We ran r²SCAN on MnGaSi in #62 and found that its E_form is -0.07 eV/atom. When Rb3Tl2AgBr6 in #12 is calculated with r2SCAN+rVV10, the distance to the convex hull is 54 meV per atom, the E_coh is 2.94 eV/atom, the D_calc is 4.91 g/cc and the E_form (SOC) is -1.305 eV/atom. When H substituting for O (H_O) in glassy Nb0.2857O0.7143 is calculated with HSE06 (remark: this method failed its lab check; a learned potential made the glass; the carrier often lies away from the defect), the standard deviation of the (+1/-1) trap level above EV among sites is 0.17 eV. When Ta2VPd9 in #123 is calculated with r²SCAN, the DOS at EF with SOC is 0.23 per eV per atom. We ran r2SCAN with spin–orbit coupling on holes in ZnGaAsS in #160 and found that its max. power factor/τ (Seebeck magnitude ≥ 100 μV/K, T = 300 K) is 3.9 ×10¹⁰ W/(m K² s). We ran r²SCAN on LaYO2 in #166 and found that its modulus of elasticity in shear is 42.6 GPa, its modulus of elasticity in tension is 112 GPa, its Poisson's ratio (μ) is 0.31, its D_calc is 5.15 g/cc, its incompressibility K is 97.1 GPa and its Ranganathan–Ostoja-Starzewski anisotropy index is 0.55. When Al2B2P3As in #156 ([0001]–[11-20] shear strain: +1.5%) is calculated with PBEsol (remark: without LO-TO splitting), the ω_max(Γ) is 711 cm-1. We ran r²SCAN on Sc4Nb2Ga3C3 in C2/c and found that its average Bader charge of Sc is 1.62 e, its average Bader charge of Nb is 1.36 e, its average Bader charge of Ga is -1.03 e and its average Bader charge of C is -2.04 e. When hcp cadmium is calculated with LAK, the isotropic shear modulus is 15.2 GPa, the isotropic Young's modulus is 38.2 GPa and the elastic modulus C12 is 31.7 GPa. In experiments on Cd (P63/mmc), the shear modulus is 24.1 GPa, the Young's modulus is 49.9 GPa (A3) and the C12 is 39.6 GPa (hcp, single crystal, 298 K). We ran r²SCAN on ordered CuIn0.5Al1.5 in #115 and found that its real part of the relative permittivity at 633 nm is 3.3 and its Im(ε) at 633 nm is 9.2. When 1L titanium trisulfide contacted by copper(110) is calculated with r2SCAN+rVV10 (remark: the sheet didn't stay whole), the unrelaxed W_sep is 2.22 J/m2, the interface distance d is 2.23 Å, the work function Φ of the contact is 4.47 eV and the E_vac(with sheet) − E_vac(without sheet) is 0.787 eV. When KAgZrSeS2 in P21/m (at 300 K) is calculated with r²SCAN, the lattice thermal conductivity κL in the a direction is 0.67 W/mK, the lattice thermal conductivity along the b axis is 1.6 W/mK and the c-axis phonon thermal conductivity kph is 0.84 W/mK. When Ti3Mo in Immm (on the lattice of V3Mo) is calculated with HSE06, the DOS near EF (about ±0.2 eV) is 0.921 states/eV per atom and the Fermi velocity averaged over the Fermi surface is 3.956 10⁵ m/s. When MgZr3Ti in #12 is calculated with r²SCAN, the bare intraband plasma frequency ħω_p is 2.36 eV, the smallest principal Drude plasma energy ħω_p is 1.76 eV, the lowest plasmon energy is 15.19 eV, the −ε′/ε″ (633 nm) is 0.14, the solar absorptivity of the opaque material is 38 % and the fraction of daylight transmitted by a 10-nm-thick film is 18 %. We ran MACE-MPA-0 (machine-learned potential) on TaNb2Pd3 in P4/mmm and found that its cell volume per atom is 16.3 Å^3/atom. We ran r2SCAN+DMFT at 600 K with a fixed double counting on MnGa4 in Im-3m and found that its magnetic-ion character at the poorer band edge in DMFT, set to 0 if gapless or if a wide band determines the gap is 0.00 %. When Ba3InRhO6 in #167 (at 600 kelvin) is calculated with r²SCAN, the κL is 3.0 W/mK, the kL (no isotope scattering) is 3.0 W/mK, the phonon thermal conductivity κph in grains of size 100 nm is 2.4 W/mK, the lattice component of thermal diffusivity is 1.2 mm²/s, the heat capacity at constant volume (Cv) is 2.51 MJ/(m³ K) and the anharmonic linewidth/frequency (heat-capacity-weighted, %) is 4.2. When KH7C3O3 in #12 is calculated with r2SCAN+rVV10, the modulus of elasticity in shear is 8.3 GPa, the modulus of elasticity in tension is 22.5 GPa, the Poisson's ratio (μ) is 0.36, the D_calc is 1.81 g/cc, the incompressibility K is 22.4 GPa and the Ranganathan–Ostoja-Starzewski anisotropy index is 20. We ran HSE06 on spinel CdCr2O4 in Fd-3m and found that its E_form is -2.04 eV/atom. We ran r2SCAN shifted to the HSE06 gap on La4O4S3 in #38 and found that its refractive index n along [100] at λ = 589 nm is 2.64, its nb(589 nm) is 2.26 and its nc(589 nm) is 2.19. We ran r²SCAN on La2IrPd3Ga4 in P-4m2 and found that its Pd 4d orbital occupancy per atom is 9.2, its EF-referenced center of mass of the occupied Pd 4d partial DOS is -3.59 eV, its Ga 4s orbital occupancy per atom is 1.2, its EF-referenced center of mass of the occupied Ga 4s partial DOS is -6.69 eV, its Ga 4p orbital occupancy per atom is 2.1 and its EF-referenced center of mass of the occupied Ga 4p partial DOS is -2.89 eV. We ran r²SCAN on VReO4 in #65 and found that its E_form is -2.09 eV/atom. When PHF4 (tetrafluorophosphorane) in #14 is calculated with r2SCAN+rVV10, the calculated bandgap energy is 8.22 eV. When CsReO2Cl4 in #14 is calculated with r²SCAN, the distance to the convex hull is 0.0 meV per atom, the E_coh is 3.85 eV/atom, the D_calc is 3.87 g/cc and the E_form (SOC) is -1.452 eV/atom.